{"formula": "HoOI", "sg": "P4/nmm", "xc": "r²SCAN+D4", "remark": "4f moments left out", "net spin moment [μB per atom]": 0.0}
{"formula": "BaGeTeO6", "sg": "P-6c2", "xc": "DFT-HSE06", "calculated smallest direct gap [eV]": 5.32}
{"formula": "ordered Ga0.5Al0.5Se", "sg": "R3m", "xc": "r²SCAN+rVV10", "calculated Kane energy EP of the lowest direct interband transition [eV]": 2.69}
{"formula": "Mn3CuNaSe4", "sg": "Cm", "xc": "DFT-r2SCAN", "net spin moment [μB per atom]": 0.0}
{"formula": "ordered CdTe0.75Se0.25", "sg": "P-43m", "xc": "HSE06@PBE", "calculated band-gap energy [eV]": 1.3}
{"formula": "Al2CuIr", "sg": "P-6m2", "xc": "DFT-PBEsol", "E_f [eV per atom]": -0.4}
{"formula": "Be3ZnSSe3", "sg": "R3m", "xc": "DFT-PBE", "E_f [eV per atom]": -0.8}
{"formula": "cubic TiO2", "sg": "Fm-3m", "measured": "TiO2 (phase not stated): refractive index 2.9 (at 488 nm, 298 K); TiO2 (rutile, P42/mnm): electronic permittivity 7 (single crystal, direction not clearly stated), size of the birefringence 0.287 (mean value)", "xc": "DFT-PBEsol", "⟨ε∞⟩": 10.03, "n_avg (long-wavelength limit, mean over directions)": 3.167, "birefringence Δn (ne − no)": 0.000}
{"formula": "BaLa4Ti4O15", "sg": "P-3c1", "xc": "DFT-r2SCAN", "compression modulus [GPa]": 167}
{"formula": "PbNa4RbSb", "sg": "R3m", "xc": "DFT-r2SCAN", "E_f [eV per atom]": -0.3}
{"formula": "Cd2SiTe4", "sg": "I-4", "xc": "DFT-HSE06", "calculated smallest direct gap [eV]": 1.84}
{"formula": "PbMn2As2", "sg": "P-3m1", "xc": "r²SCAN+rVV10", "net spin moment [μB per atom]": 0.0}
{"formula": "P4O7S", "sg": "Pmn21", "xc": "r²SCAN+rVV10", "atomic volume [Å³ per atom]": 14}
{"formula": "Y2Os", "sg": "I4/mmm", "xc": "DFT-PBEsol", "electrical resistivity at 300 K [μΩ cm]": 11}
{"formula": "Ru2HoP2", "sg": "I4/mmm", "xc": "PBEsol, fully quasi-harmonic", "mean linear thermal expansion coefficient at 300 K (full QHA, PBEsol) [ppm/K]": 8.5}
{"formula": "Tm3ScNi8Sn4", "sg": "Pmm2", "xc": "r²SCAN, Reuss's bound at 300 K", "bulk modulus (Reuss bound) at 300 K calculated with r²SCAN [GPa]": 113.9}